Computed values

Crystal	Symmetry	Theory	Heat capacity at constant pressure at 300 K by a learned potential [J/(mol K)]
ScMoB<sub>4</sub>	No. 55	a learned potential, quasi-harmonic to first order, at constant pressure, on a structure that the potential relaxed and DFT didn't	96.0
Na6PdI8	#225	a learned potential, quasi-harmonic to first order, at constant pressure, on a structure that the potential relaxed and DFT didn't	381
ordered Na<sub>0.5</sub>Li<sub>0.5</sub>Bi	No. 123	PET-OMAD, quasi-harmonic to first order, at constant pressure (on a structure that the potential relaxed and DFT didn't)	49.8
Dy2Cu2As	P63/mmc	PET-OMat, quasi-harmonic to first order, at constant pressure, on a structure that the potential relaxed and DFT didn't	121.0
KTbTl<sub>4</sub>Pb<sub>2</sub>	No. 139	a learned potential, quasi-harmonic to first order, at constant pressure, on a structure that the potential relaxed and DFT didn't	207.2
Nd<sub>2</sub>LuC<sub>6</sub>	No. 139	a learned potential, quasi-harmonic to first order, at constant pressure, on a structure that the potential relaxed and DFT didn't	171.9
Nd<sub>3</sub>Y(BO<sub>3</sub>)<sub>4</sub>	No. 6	a learned potential, quasi-harmonic to first order, at constant pressure, on a structure that the potential relaxed and DFT didn't	336
HfOs<sub>2</sub>P<sub>2</sub>	No. 164	PET-OMAD, quasi-harmonic to first order, at constant pressure, on a structure that the potential relaxed and DFT didn't	113.0
Nd4ON3	Pm-3m	a learned potential, quasi-harmonic to first order, at constant pressure, on a structure that the potential relaxed and DFT didn't	179.2
Zr<sub>3</sub>Mo<sub>2</sub>Ge<sub>3</sub>B	No. 193	a learned potential, quasi-harmonic to first order, at constant pressure, on a structure that the potential relaxed and DFT didn't	202.5
Cu4HgP2	P42/mnm	a learned potential, quasi-harmonic to first order, at constant pressure, on a structure that the potential relaxed and DFT didn't	168.0
Gd<sub>2</sub>Ni<sub>3</sub>B<sub>6</sub>	No. 65	a learned potential, quasi-harmonic to first order, at constant pressure, on a structure that the potential relaxed and DFT didn't	206